tetragonal HoOCl in #129
functional: r2SCAN
isochoric heat capacity (50 K): 16.8 J/(mol K)
isochoric heat capacity (100 K): 36.6 J/(mol K)
isochoric heat capacity (200 K): 55.8 J/(mol K)
isochoric heat capacity (298 K): 64.2 J/(mol K)
isochoric heat capacity (600 K): 71.7 J/(mol K)
isochoric heat capacity (1000 K): 73.8 J/(mol K)

Ag2CuAsO4 in P1
functional: r2SCAN
isochoric heat capacity (50 K): 56.8 J/(mol K)
isochoric heat capacity (100 K): 99.2 J/(mol K)
isochoric heat capacity (200 K): 141.6 J/(mol K)
isochoric heat capacity (298 K): 163.2 J/(mol K)
isochoric heat capacity (600 K): 187.2 J/(mol K)
isochoric heat capacity (1000 K): 194.4 J/(mol K)

monoclinic Sr2YPtO6 in #14
functional: r2SCAN
isochoric heat capacity (50 K): 42 J/(mol K)
isochoric heat capacity (100 K): 101 J/(mol K)
isochoric heat capacity (200 K): 172 J/(mol K)
isochoric heat capacity (298 K): 204 J/(mol K)
isochoric heat capacity (600 K): 236 J/(mol K)
isochoric heat capacity (1000 K): 244 J/(mol K)

open-framework Si (Si24) in #63
functional: r2SCAN
isochoric heat capacity (50 K): 0.28 k_B per atom
isochoric heat capacity (100 K): 0.90 k_B per atom
isochoric heat capacity (200 K): 1.90 k_B per atom
isochoric heat capacity (298 K): 2.39 k_B per atom
isochoric heat capacity (600 K): 2.83 k_B per atom
isochoric heat capacity (1000 K): 2.93 k_B per atom
lab value: Si (Fd-3m): heat capacity = 19.9 J/(mol K) (300 K, crystalline)

trigonal Ba3Hf2ZrO9 in #164
functional: r2SCAN
isochoric heat capacity (50 K): 75 J/(mol K)
isochoric heat capacity (100 K): 168 J/(mol K)
isochoric heat capacity (200 K): 267 J/(mol K)
isochoric heat capacity (298 K): 312 J/(mol K)
isochoric heat capacity (600 K): 356 J/(mol K)
isochoric heat capacity (1000 K): 368 J/(mol K)

hexagonal ScRu6P4 in #187
functional: r2SCAN
isochoric heat capacity (50 K): 41 J/(mol K)
isochoric heat capacity (100 K): 123 J/(mol K)
isochoric heat capacity (200 K): 212 J/(mol K)
isochoric heat capacity (298 K): 242 J/(mol K)
isochoric heat capacity (600 K): 266 J/(mol K)
isochoric heat capacity (1000 K): 272 J/(mol K)

rhombohedral ordered Cs0.5Na0.5GaH4 in #148
functional: r2SCAN
isochoric heat capacity (50 K): 34.2 J/(mol K)
isochoric heat capacity (100 K): 51.0 J/(mol K)
isochoric heat capacity (200 K): 70.2 J/(mol K)
isochoric heat capacity (298 K): 84.6 J/(mol K)
isochoric heat capacity (600 K): 112.8 J/(mol K)
isochoric heat capacity (1000 K): 130.8 J/(mol K)

hexagonal Y3CuGeSe7 in #173
functional: r2SCAN
isochoric heat capacity (50 K): 109 J/(mol K)
isochoric heat capacity (100 K): 209 J/(mol K)
isochoric heat capacity (200 K): 270 J/(mol K)
isochoric heat capacity (298 K): 286 J/(mol K)
isochoric heat capacity (600 K): 295 J/(mol K)
isochoric heat capacity (1000 K): 298 J/(mol K)

ZnAu2O4 in I41/amd
functional: r2SCAN
isochoric heat capacity (50 K): 34.3 J/(mol K)
isochoric heat capacity (100 K): 70.0 J/(mol K)
isochoric heat capacity (200 K): 110.6 J/(mol K)
isochoric heat capacity (298 K): 135.1 J/(mol K)
isochoric heat capacity (600 K): 162.4 J/(mol K)
isochoric heat capacity (1000 K): 170.1 J/(mol K)

tetragonal Ba2SrSc2O6 in #139
functional: r2SCAN
isochoric heat capacity (50 K): 50 J/(mol K)
isochoric heat capacity (100 K): 118 J/(mol K)
isochoric heat capacity (200 K): 196 J/(mol K)
isochoric heat capacity (298 K): 231 J/(mol K)
isochoric heat capacity (600 K): 262 J/(mol K)
isochoric heat capacity (1000 K): 270 J/(mol K)

orthorhombic Ni3B in #62
functional: r2SCAN
isochoric heat capacity (50 K): 11.6 J/(mol K)
isochoric heat capacity (100 K): 39.6 J/(mol K)
isochoric heat capacity (200 K): 70.4 J/(mol K)
isochoric heat capacity (298 K): 83.2 J/(mol K)
isochoric heat capacity (600 K): 94.8 J/(mol K)
isochoric heat capacity (1000 K): 98.0 J/(mol K)
lab value: heat capacity = 89.6 J/(mol K) (298 K)

rhombohedral KCrSe2 in #166
functional: r2SCAN
isochoric heat capacity (50 K): 29.2 J/(mol K)
isochoric heat capacity (100 K): 66.0 J/(mol K)
isochoric heat capacity (200 K): 88.8 J/(mol K)
isochoric heat capacity (298 K): 94.8 J/(mol K)
isochoric heat capacity (600 K): 98.4 J/(mol K)
isochoric heat capacity (1000 K): 99.2 J/(mol K)

tetragonal K2MnV2O7 in #113
functional: r2SCAN+U
isochoric heat capacity (50 K): 67 J/(mol K)
isochoric heat capacity (100 K): 128 J/(mol K)
isochoric heat capacity (200 K): 194 J/(mol K)
isochoric heat capacity (298 K): 230 J/(mol K)
isochoric heat capacity (600 K): 275 J/(mol K)
isochoric heat capacity (1000 K): 289 J/(mol K)

orthorhombic RbHSeO4 in #19
functional: r2SCAN
isochoric heat capacity (50 K): 44.1 J/(mol K)
isochoric heat capacity (100 K): 70.0 J/(mol K)
isochoric heat capacity (200 K): 99.4 J/(mol K)
isochoric heat capacity (298 K): 118.3 J/(mol K)
isochoric heat capacity (600 K): 147.7 J/(mol K)
isochoric heat capacity (1000 K): 161.0 J/(mol K)

rhombohedral SrSc3(BO3)4 in #155
functional: r2SCAN
isochoric heat capacity (50 K): 44 J/(mol K)
isochoric heat capacity (100 K): 136 J/(mol K)
isochoric heat capacity (200 K): 258 J/(mol K)
isochoric heat capacity (298 K): 330 J/(mol K)
isochoric heat capacity (600 K): 430 J/(mol K)
isochoric heat capacity (1000 K): 470 J/(mol K)

Ba2BiCmO6 in P21/c
functional: r2SCAN
isochoric heat capacity (50 K): 0.78 k_B per atom
isochoric heat capacity (100 K): 1.53 k_B per atom
isochoric heat capacity (200 K): 2.27 k_B per atom
isochoric heat capacity (298 K): 2.60 k_B per atom
isochoric heat capacity (600 K): 2.89 k_B per atom
isochoric heat capacity (1000 K): 2.96 k_B per atom

monoclinic MnPdTiSe4 in #8
functional: r2SCAN
isochoric heat capacity (50 K): 63.0 J/(mol K)
isochoric heat capacity (100 K): 123.2 J/(mol K)
isochoric heat capacity (200 K): 158.2 J/(mol K)
isochoric heat capacity (298 K): 166.6 J/(mol K)
isochoric heat capacity (600 K): 172.9 J/(mol K)
isochoric heat capacity (1000 K): 173.6 J/(mol K)

orthorhombic BiAlO3 in #54
functional: r2SCAN
isochoric heat capacity (50 K): 19.0 J/(mol K)
isochoric heat capacity (100 K): 41.0 J/(mol K)
isochoric heat capacity (200 K): 74.0 J/(mol K)
isochoric heat capacity (298 K): 93.0 J/(mol K)
isochoric heat capacity (600 K): 114.5 J/(mol K)
isochoric heat capacity (1000 K): 120.5 J/(mol K)

RuSi in C2/m
functional: r2SCAN
isochoric heat capacity (50 K): 5.8 J/(mol K)
isochoric heat capacity (100 K): 21.2 J/(mol K)
isochoric heat capacity (200 K): 38.2 J/(mol K)
isochoric heat capacity (298 K): 44.0 J/(mol K)
isochoric heat capacity (600 K): 48.4 J/(mol K)
isochoric heat capacity (1000 K): 49.4 J/(mol K)

Sr5Bi2O2 in P4/mmm
functional: r2SCAN+rVV10
isochoric heat capacity (50 K): 95.4 J/(mol K)
isochoric heat capacity (100 K): 158.4 J/(mol K)
isochoric heat capacity (200 K): 200.7 J/(mol K)
isochoric heat capacity (298 K): 212.4 J/(mol K)
isochoric heat capacity (600 K): 221.4 J/(mol K)
isochoric heat capacity (1000 K): 223.2 J/(mol K)

orthorhombic Hg2BeTe3 in #36
functional: r2SCAN+rVV10
isochoric heat capacity (50 K): 74.4 J/(mol K)
isochoric heat capacity (100 K): 108.0 J/(mol K)
isochoric heat capacity (200 K): 131.4 J/(mol K)
isochoric heat capacity (298 K): 139.8 J/(mol K)
isochoric heat capacity (600 K): 147.0 J/(mol K)
isochoric heat capacity (1000 K): 148.8 J/(mol K)

V3SiC in Cmcm
functional: r2SCAN
isochoric heat capacity (50 K): 7.0 J/(mol K)
isochoric heat capacity (100 K): 35.0 J/(mol K)
isochoric heat capacity (200 K): 76.5 J/(mol K)
isochoric heat capacity (298 K): 96.5 J/(mol K)
isochoric heat capacity (600 K): 116.0 J/(mol K)
isochoric heat capacity (1000 K): 121.5 J/(mol K)

monoclinic NiTi4S8 in #12
functional: r2SCAN
isochoric heat capacity (50 K): 46 J/(mol K)
isochoric heat capacity (100 K): 144 J/(mol K)
isochoric heat capacity (200 K): 252 J/(mol K)
isochoric heat capacity (298 K): 289 J/(mol K)
isochoric heat capacity (600 K): 315 J/(mol K)
isochoric heat capacity (1000 K): 321 J/(mol K)

orthorhombic CaAl2S4 in #70
functional: r2SCAN
isochoric heat capacity (50 K): 30.8 J/(mol K)
isochoric heat capacity (100 K): 78.4 J/(mol K)
isochoric heat capacity (200 K): 129.5 J/(mol K)
isochoric heat capacity (298 K): 149.8 J/(mol K)
isochoric heat capacity (600 K): 168.0 J/(mol K)
isochoric heat capacity (1000 K): 172.2 J/(mol K)

rhombohedral K2LiAlH6 in #166
functional: r2SCAN
isochoric heat capacity (50 K): 24 J/(mol K)
isochoric heat capacity (100 K): 59 J/(mol K)
isochoric heat capacity (200 K): 99 J/(mol K)
isochoric heat capacity (298 K): 131 J/(mol K)
isochoric heat capacity (600 K): 195 J/(mol K)
isochoric heat capacity (1000 K): 225 J/(mol K)

triclinic Ca2MnSbO6 in #2
functional: r2SCAN+U
isochoric heat capacity (50 K): 21 J/(mol K)
isochoric heat capacity (100 K): 75 J/(mol K)
isochoric heat capacity (200 K): 154 J/(mol K)
isochoric heat capacity (298 K): 194 J/(mol K)
isochoric heat capacity (600 K): 233 J/(mol K)
isochoric heat capacity (1000 K): 243 J/(mol K)

marcasite-type FeP2
functional: r2SCAN
isochoric heat capacity (50 K): 2.4 J/(mol K)
isochoric heat capacity (100 K): 17.4 J/(mol K)
isochoric heat capacity (200 K): 46.8 J/(mol K)
isochoric heat capacity (298 K): 59.7 J/(mol K)
isochoric heat capacity (600 K): 70.5 J/(mol K)
isochoric heat capacity (1000 K): 73.2 J/(mol K)

tetragonal BaAgTeF in #129
functional: r2SCAN+rVV10
isochoric heat capacity (50 K): 48.4 J/(mol K)
isochoric heat capacity (100 K): 76.4 J/(mol K)
isochoric heat capacity (200 K): 92.4 J/(mol K)
isochoric heat capacity (298 K): 96.4 J/(mol K)
isochoric heat capacity (600 K): 98.8 J/(mol K)
isochoric heat capacity (1000 K): 99.6 J/(mol K)

monoclinic BaAg2SiSe2S2 in #5
functional: r2SCAN+rVV10
isochoric heat capacity (50 K): 83.2 J/(mol K)
isochoric heat capacity (100 K): 132.0 J/(mol K)
isochoric heat capacity (200 K): 170.4 J/(mol K)
isochoric heat capacity (298 K): 184.0 J/(mol K)
isochoric heat capacity (600 K): 195.2 J/(mol K)
isochoric heat capacity (1000 K): 197.6 J/(mol K)

monoclinic Y2MnPdO6 in #14
functional: r2SCAN+U
isochoric heat capacity (50 K): 27 J/(mol K)
isochoric heat capacity (100 K): 79 J/(mol K)
isochoric heat capacity (200 K): 159 J/(mol K)
isochoric heat capacity (298 K): 198 J/(mol K)
isochoric heat capacity (600 K): 235 J/(mol K)
isochoric heat capacity (1000 K): 244 J/(mol K)

cubic TiW in #227
functional: r2SCAN
isochoric heat capacity (50 K): 13.0 J/(mol K)
isochoric heat capacity (100 K): 31.4 J/(mol K)
isochoric heat capacity (200 K): 43.8 J/(mol K)
isochoric heat capacity (298 K): 47.0 J/(mol K)
isochoric heat capacity (600 K): 49.2 J/(mol K)
isochoric heat capacity (1000 K): 49.6 J/(mol K)

CuAl5Te8 in C2
functional: r2SCAN+rVV10
isochoric heat capacity (50 K): 134 J/(mol K)
isochoric heat capacity (100 K): 224 J/(mol K)
isochoric heat capacity (200 K): 300 J/(mol K)
isochoric heat capacity (298 K): 325 J/(mol K)
isochoric heat capacity (600 K): 343 J/(mol K)
isochoric heat capacity (1000 K): 347 J/(mol K)